First-principles data

At the HSE06 level, orthorhombic Bi2Sr2O7 [Imma] (+0.5% (010) biaxial strain) shows a lowest Γ-point phonon frequency excluding acoustic modes (imaginary reported as negative) of 51.63 cm⁻¹.

According to SevenNet-l3i5 (machine-learned potential), monoclinic Al2Au2GeO6 [C2/m] has a lowest Γ-point phonon frequency excluding acoustic modes (imaginary reported as negative) of 94.05 cm⁻¹.

At the r²SCAN level, tetragonal TlNa2PS4 [I-42m] shows a lowest Γ-point phonon frequency excluding acoustic modes (imaginary reported as negative) of 41.49 cm⁻¹, an orientationally averaged electronic relative permittivity ε_r,∞ of 4.517, a long-wavelength index of refraction (isotropic average) of 2.125 and a birefringence Δn (n_e − n_o) of 0.113.

At the PBEsol level, tetragonal ordered In0.4Al0.6P0.2As0.8 [I-4m2] shows a lowest Γ-point phonon frequency excluding acoustic modes (imaginary reported as negative) of 46.59 cm⁻¹.

At the PBEsol level, trigonal ordered Cd0.5Zn0.5Se0.25Te0.75 [P3m1] shows a lowest Γ-point phonon frequency excluding acoustic modes (imaginary reported as negative) of 23.61 cm⁻¹, a mean κ_lat (T = 300 K) of 2.376 W/(m K), a κ_lat ⊥ c at 300 K of 2.482 W/(m K), a phonon thermal conductivity along the c-axis at 300 K of 2.165 W/(m K) and a mean phonon thermal conductivity κ_ph at 300 K, excluding phonon-isotope scattering of 2.404 W/(m K).

At the r2SCAN+D3(BJ) level, Hf2ZrSeTe5 [P3m1] (at 4 GPa) shows a lowest Γ-point phonon frequency excluding acoustic modes (imaginary reported as negative) of 27.37 cm⁻¹.

According to PBEsol, rhombohedral ordered Cd0.75Zn0.25Se [R3m] has a lowest Γ-point phonon frequency excluding acoustic modes (imaginary reported as negative) of 28.20 cm⁻¹.

According to r²SCAN, orthorhombic Cs3H2F [Immm] (1.5 GPa) has a lowest Γ-point phonon frequency excluding acoustic modes (imaginary reported as negative) of 45.25 cm⁻¹.